Calculated properties

When Y2Co3 [#64] is calculated with r2SCAN+rVV10, for its lowest face, the γs is 1.53 J/m² and the work function is 2.93 eV.